First-principles data

We ran DFT-r2SCAN on NiAuAs4 (nickel gold arsenide) [No. 14] and found that its C46 is 0.8 GPa.
We ran r2SCAN+D3(BJ) on HfTe2Se [No. 11] and found that its ρ_calc is 7.995 g/cm3, its mean nearest-neighbour distance is 2.772 angstrom, its lattice parameter a is 5.623 angstrom, its unit cell dimension b is 3.826 angstrom, its c lattice constant is 10.07 angstrom and its conventional-cell β is 100.5 degrees.
When Hf2Ir3Ni3 [Pmmm] is calculated with MACE-MPA-0 (machine-learned potential), the ΔH_f is -0.66 eV atom⁻¹.
When Y6ReO12 (yttrium rhenium oxide) [No. 148] is calculated with DFT-r2SCAN, the magnetisation μ_0M is 0.046 T.
We ran DFT-r2SCAN on RuAl2 intermetallic [No. 70] and found that its one-dimensional rms displacement of Ru atoms at 298 K is 0.054 angstrom and its one-dimensional rms displacement of Al atoms at 298 K is 0.069 angstrom.
We ran rVV10 on Pd5SnSe2 (palladium tin selenide) [No. 139] (+3% biaxial strain parallel to (001)) and found that its lowest ω_opt(Γ) (< 0 if imaginary) is 63.09 cm-1.
When UKSe3S [No. 11] is calculated with r2SCAN+rVV10, the m_h* (∥ b) is 2.1 mₑ and the m_h* (13° from c*) is 41 mₑ.
When n-type carriers in CsAu3Se2 (cesium gold selenide) [No. 164] is calculated with HSE06 + SOC, the maximum power factor per unit relaxation time (PF/τ) for Seebeck magnitudes ≥ 100 μV/K at room temperature is 12 ×10¹⁰ W/(m K² s).
When Ba2AlPuS5 (barium aluminum plutonium sulfide) [No. 36] is calculated with r2SCAN+rVV10 shifted to the HSE06 gap, the refractive index in the long-wavelength limit is 2.24, the high-frequency relative permittivity is 5.03, the index of refraction at 589 nm is 2.43, the double refraction at long wavelengths is 0.122, the birefringence at a wavelength of 589 nm is 0.345 and the photon energy at which the direct absorption coefficient reaches 1 μm⁻¹ is 2.15 eV.
We ran r2SCAN+rVV10 on cubic GeTe(100) with a tetragonal CdSiAs2(101) overlayer and found that its interface separation energy is 0.390 J/m^2, its shortest distance across the interface is 2.54 angstrom and its interfacial dipole is -0.0606 eV.
When MnCo4Ga5 [P4/mmm] is calculated with DFT-r2SCAN, the bulk modulus K is 153 GPa.
We ran r2SCAN+rVV10 on PtIrTe6 (platinum iridium telluride) [No. 148] and found that its unscreened Drude plasma energy is 3.64 eV, its lowest principal unscreened plasma frequency is 2.83 eV, its lowest-energy plasmon is 18.18 eV, its solar absorptance α_s (opaque) is 40 %, its fraction of daylight transmitted by a 10-nm-thick film is 15 % and its hyperbolic bandwidth is 0.00 eV.